NaLiMoO4 (space group P4122), element: Li by r²SCAN, harmonic => r2SCAN rms vibrational amplitude of Li per Cartesian direction at 298 K 0.160 Å
C40 vanadium disilicide by r²SCAN => mass density 4.75 g cm⁻³, formation energy with respect to competing phases -115 meV per atom, E_coh per atom 5.13 eV/atom, N(EF) 0.52 per eV per atom; vs experiment: density 4.71 g/cm³ (CrSi2 type, X-ray)
Ra3Ac4O9 (space group R3) by r²SCAN => calculated Eg 2.70 eV
cubic BN, doped with 10^18.5 cm⁻³ Be, grown at 850 °C with anion share 1 by r²SCAN (remark: in holes, at the solubility limit) => log10 of the doping limit in cm⁻³ 17.01
Rh₃Cu (space group #221) by GGA-PBE (remark: doubtful) => near-Fermi-level density of states (DOS, window half-width ≈ 0.4 eV) 1.557 states/eV per atom
4H-SiC, doped with 10^20.68 cm⁻³ Al, grown at 2200 °C with anion share 1 by HSE06 defect energies in mass action => base-10 logarithm of the hole concentration per cm³ 20.24, base-10 logarithm of the compensating charge per cubic centimeter 19.14, chemical potential excess over saturation 0.432 eV
YLuLi₂Te₄ (space group #164) by r²SCAN+rVV10 => heat of formation -1.49 eV/atom
BiSbTe3 (space group R3m), sheet, 3 layers by LDA => cleaving energy 0.31 J/m²
antifluorite lithium telluride (space group #225), at 4.5 GPa by GGA-PBEsol => min. optical phonon freq. at Γ (imag. as negative) 319.2 1/cm, average κL at 300 K 14.96 W m-1 K-1, κl,avg (300 K, no isotope scattering) 16.62 W m-1 K-1
Ta₃S₄ (space group #164) by r²SCAN+rVV10 => atomic volume 17.0 Å³ per atom
SnSb₂Te₄ (space group #166) by r²SCAN+rVV10 => mass density 6.37 g cm⁻³, formation energy with respect to competing phases 1 meV per atom, E_coh per atom 2.90 eV/atom; vs experiment: density 6.493 g/cm³ (trigonal, calculated from lattice parameters)
FeVB₈ (space group #10) by GGA-PBE => mass density 4.29 g cm⁻³, formation energy with respect to competing phases 46 meV per atom, E_coh per atom 6.30 eV/atom, N(EF) 0.30 per eV per atom